Task: estimate the DFT (r2SCAN) result for YPd4GaAl2 (space group No. 166).
Answer: plasma frequency 5.31 eV, rms Fermi velocity ⟨v_F²⟩^(1/2) 7.51 ×10⁵ m/s, ρ0 × λ 14.0 ×10⁻¹⁶ Ω m², lowest free-carrier plasma energy 4.40 eV, largest principal plasma frequency 5.71 eV and ρλ product along the best axis 12.2 ×10⁻¹⁶ Ω m²

Task: estimate the DFT (r2SCAN) result for Sr5AgGa2 (space group No. 140).
Answer: plasma frequency 1.93 eV, rms Fermi velocity ⟨v_F²⟩^(1/2) 2.86 ×10⁵ m/s, ρ0 × λ 41.2 ×10⁻¹⁶ Ω m², lowest free-carrier plasma energy 1.87 eV, largest principal plasma frequency 1.95 eV and ρλ product along the best axis 40.5 ×10⁻¹⁶ Ω m²